Within PBEsol with the coupling to phonons, rhombohedral C3Hf2Ti2 (space group R-3m) is found to have an electronic specific heat coefficient γ of 8.09 mJ/(mol K²).
Within r2SCAN meta-GGA, Ir2ZnB (space group P63/mmc) is found to have a ħω_p of 7.43 eV, a Fermi-surface rms average of v_F of 8.72 ×10⁵ m/s, a ρλ of 7.88 ×10⁻¹⁶ Ω m², a smallest intraband plasma frequency of 7.12 eV, a maximum plasma frequency of 8.01 eV and a resistivity–mean free path product along the best axis of 7.15 ×10⁻¹⁶ Ω m².
Within r2SCAN meta-GGA, LiEuBO3 (space group C2/m) is found to have a mean atoms-in-molecules (AIM) basin volume for Li of 3.2 Å3, a mean atoms-in-molecules (AIM) basin volume for Eu of 16.9 Å3, a mean atoms-in-molecules (AIM) basin volume for B of 1.6 Å3 and a mean atoms-in-molecules (AIM) basin volume for O of 14.5 Å3.
Within r2SCAN meta-GGA, tetragonal Al6As5P (space group P-4m2) (at 2 GPa) is found to have a lattice parameter a of 3.958 Å, a unit-cell edge length c of 16.78 Å, a calculated density of 3.584 g/cm³, an avg. NN distance r_NN of 2.419 Å, a minimum first-shell coordination distance d_min of As of 2.432 Å and a largest As–ligand distance in the first coordination shell of 2.433 Å.